* amorphous Ti55La27Nb18: r²SCAN (remark: a learned potential made the glass; the alloy has partly unmixed; this method failed its lab check) total thermal conductivity (100 K) 1.93 W/(m K), total thermal conductivity (150 K) 2.78 W/(m K), total thermal conductivity (200 K) 3.60 W/(m K), total thermal conductivity (250 K) 4.41 W/(m K), total thermal conductivity (400 K) 6.88 W/(m K), total thermal conductivity (500 K) 8.56 W/(m K)
* melt-quenched amorphous Mo–Ta–Ti (52 at.% Mo, 26 at.% Ta and 22 at.% Ti): r²SCAN (remark: a learned potential made the glass; some cells are partly ordered; this method failed its lab check) total thermal conductivity (600 K) 12.6 W/(m K)
* amorphous W60Ir40: r²SCAN (remark: a learned potential made the glass; this method failed its lab check) total thermal conductivity (100 K) 2.05 W/(m K), total thermal conductivity (150 K) 2.90 W/(m K), total thermal conductivity (200 K) 3.72 W/(m K), total thermal conductivity (250 K) 4.54 W/(m K), total thermal conductivity (400 K) 7.02 W/(m K), total thermal conductivity (500 K) 8.71 W/(m K)
* melt-quenched amorphous Ni–W–Ta–B (50 at.% Ni, 24 at.% W, 14 at.% Ta and 12 at.% B): r²SCAN (remark: a learned potential made the glass; this method failed its lab check) total thermal conductivity (100 K) 1.99 W/(m K), total thermal conductivity (150 K) 2.84 W/(m K), total thermal conductivity (200 K) 3.66 W/(m K), total thermal conductivity (250 K) 4.46 W/(m K), total thermal conductivity (400 K) 6.85 W/(m K), total thermal conductivity (500 K) 8.46 W/(m K)
* melt-quenched amorphous Zr–Cu–Ta–P (32 at.% Zr, 31 at.% Cu, 19 at.% Ta and 18 at.% P): r²SCAN (remark: a learned potential made the glass; this method failed its lab check) total thermal conductivity (100 K) 1.62 W/(m K), total thermal conductivity (150 K) 2.27 W/(m K), total thermal conductivity (200 K) 2.88 W/(m K), total thermal conductivity (250 K) 3.50 W/(m K), total thermal conductivity (400 K) 5.37 W/(m K), total thermal conductivity (500 K) 6.64 W/(m K)
* melt-quenched amorphous Mo–Ni (65 at.% Mo and 35 at.% Ni): r²SCAN (remark: a learned potential made the glass; this method failed its lab check) total thermal conductivity (100 K) 2.77 W/(m K), total thermal conductivity (150 K) 3.97 W/(m K), total thermal conductivity (200 K) 5.11 W/(m K), total thermal conductivity (250 K) 6.22 W/(m K), total thermal conductivity (400 K) 9.52 W/(m K), total thermal conductivity (500 K) 11.7 W/(m K)
* melt-quenched amorphous Zr–Cu–Ni–Al–Ti (52.5 at.% Zr, 17.9 at.% Cu, 14.6 at.% Ni, 10 at.% Al and 5 at.% Ti): r²SCAN (remark: a learned potential made the glass; this method failed its lab check) total thermal conductivity (100 K) 1.87 W/(m K), total thermal conductivity (150 K) 2.63 W/(m K), total thermal conductivity (200 K) 3.35 W/(m K), total thermal conductivity (250 K) 4.06 W/(m K), total thermal conductivity (400 K) 6.20 W/(m K), total thermal conductivity (500 K) 7.64 W/(m K)